{"compound": "tetragonal AgAsCu2Te4", "space_group": "#121", "method": "r²SCAN+SOC", "N(E) within ~0.2 eV of E_F [states/eV per atom]": 0.208}